Calculated properties

## In5IrO8SSi2Sn (I4)
r2SCANh, of the electrons alone, at long wavelengths results
birefringence: 0.102
optical refractive index: 2.452

## CaGa2O4 (P21/c)
r2SCANh, of the electrons alone, at long wavelengths results
birefringence: 0.051
optical refractive index: 1.767
experimental value: CaGa2O4 (phase not stated): refractive index 1.751 (at 589 nm, least principal value)

## Mn2Mo3O8 (P63mc)
HSE06, on the structure from r2SCAN, of the electrons alone, at long wavelengths results
birefringence: 0.481
optical refractive index: 2.441

## Ba3Lu2O6 (I4/mmm)
r2SCANh, of the electrons alone, at long wavelengths results
birefringence: 0.052
optical refractive index: 1.935

## ferroelectric NNaO2
r2SCAN, of the electrons alone, at long wavelengths results
birefringence: 0.289
optical refractive index: 1.479
experimental value: refractive index 1.65 (β, at 589 nm, greatest principal value)

## Ba2O4Ti (P21/c)
r2SCAN, of the electrons alone, at long wavelengths results
birefringence: 0.049
optical refractive index: 1.908
experimental value: refractive index 1.891 (at 589 nm, least principal value)

## BaO6TeZr (P312)
PBE0, of the electrons alone, at long wavelengths results
birefringence: 0.166
optical refractive index: 1.786

## CdS3Zn2 (Cmc21)
r2SCANh, of the electrons alone, at long wavelengths results
birefringence: 0.014
optical refractive index: 2.271